We ran PBEsol on tetragonal ZnNiSr2N (space group P4/mmm, #123) and found that its cell volume (5 atoms) is 102.1 Å³.
We ran GFN1-xTB (tight binding) on wurtzite AlAs (space group P63mc) and found that its cell volume V is 86.75 Å³ and its number of atoms in the cell is 4.